AlHf7N8 (P3m1) was studied in r²SCAN, where its least plasma energy over polarisations equals 0.93 eV, its ratio of the second-greatest to the greatest of the three principal plasma energies equals 1, its share of sunlight that a flat surface absorbs equals 16 %, its transmittance of daylight through a film 10 nm thick equals 62 %, its plasmonic quality −ε1/ε2 at 800 nm equals 8.36 and its reflectance at 800 nm equals 96 %. Ca3Sc2S5 (R-3m) was studied in r²SCAN, where its least plasma energy over polarisations equals 1.49 eV, its ratio of the second-greatest to the greatest of the three principal plasma energies equals 1, its share of sunlight that a flat surface absorbs equals 62 %, its plasmonic quality −ε1/ε2 at 555 nm equals 0.00 and its reflectance at 555 nm equals 10 %. Within r2SCAN+rVV10, Cu5S4 (I-42m) is found to have a least plasma energy over polarisations of 3.85 eV, a ratio of the second-greatest to the greatest of the three principal plasma energies of 1, a share of sunlight that a flat surface absorbs of 40 %, a transmittance of daylight through a film 10 nm thick of 89 %, a plasmonic quality −ε1/ε2 at 633 nm of 1.83 and a reflectance at 633 nm of 62 %. Tm6Ni2Pb (Immm) (wavelength: 430, thickness: 10) was studied in r²SCAN, where its least plasma energy over polarisations equals 1.27 eV, its ratio of the second-greatest to the greatest of the three principal plasma energies equals 0.99, its reflectance at 430 nm equals 49 %, its plasmonic quality −ε1/ε2 at 430 nm equals 0.06, its lightness L* equals 77 and its redness a* equals 1. AgPbO2 (R-3m) was studied in r²SCAN, where its least plasma energy over polarisations equals 1.88 eV, its ratio of the second-greatest to the greatest of the three principal plasma energies equals 1, its share of sunlight that a flat surface absorbs equals 76 %, its transmittance of daylight through a film 10 nm thick equals 68 %, its plasmonic quality −ε1/ε2 at 633 nm equals 0.00 and its reflectance at 633 nm equals 23 %. Mg3Zr4N7 (C2/m) was studied in r2SCAN+rVV10, where its least plasma energy over polarisations equals 2.91 eV, its ratio of the second-greatest to the greatest of the three principal plasma energies equals 0.95, its share of sunlight that a flat surface absorbs equals 67 %, its transmittance of daylight through a film 10 nm thick equals 83 %, its plasmonic quality −ε1/ε2 at 1064 nm equals 1.22 and its reflectance at 1064 nm equals 57 %. Nd3ON2 (P-3m1) was studied in r²SCAN, where its least plasma energy over polarisations equals 3.00 eV, its ratio of the second-greatest to the greatest of the three principal plasma energies equals 1, its share of sunlight that a flat surface absorbs equals 46 %, its transmittance of daylight through a film 10 nm thick equals 94 %, its plasmonic quality −ε1/ε2 at 633 nm equals 0.83 and its reflectance at 633 nm equals 37 %. Within r²SCAN, Sc4ON3 (Pm-3m) is found to have a least plasma energy over polarisations of 4.54 eV, a ratio of the second-greatest to the greatest of the three principal plasma energies of 1, a share of sunlight that a flat surface absorbs of 51 %, a transmittance of daylight through a film 10 nm thick of 93 %, a plasmonic quality −ε1/ε2 at 633 nm of 0.00 and a reflectance at 633 nm of 2 %. Ca3LaIr (P4/mmm) (wavelength: 633, thickness: 10) was studied in GGA-PBEsol, where its least plasma energy over polarisations equals 2.73 eV, its ratio of the second-greatest to the greatest of the three principal plasma energies equals 1, its reflectance at 633 nm equals 59 %, its plasmonic quality −ε1/ε2 at 633 nm equals 0.52, its lightness L* equals 77 and its redness a* equals 4. Within r²SCAN, Li2Cu5S5 (P63/mmc) is found to have a least plasma energy over polarisations of 1.25 eV, a ratio of the second-greatest to the greatest of the three principal plasma energies of 1, a share of sunlight that a flat surface absorbs of 53 %, a transmittance of daylight through a film 10 nm thick of 83 %, a plasmonic quality −ε1/ε2 at 633 nm of 0.00 and a reflectance at 633 nm of 33 %. Within r²SCAN, Hg2TeF5 (Cm) (wavelength: 633, thickness: 10) is found to have a least plasma energy over polarisations of 0.03 eV, a ratio of the second-greatest to the greatest of the three principal plasma energies of 0.73, a width of the clear window above the lowest plasmon of 3.04 eV, a reflectance at 633 nm of 32 %, a plasmonic quality −ε1/ε2 at 633 nm of 0.00 and a lightness L* of 60.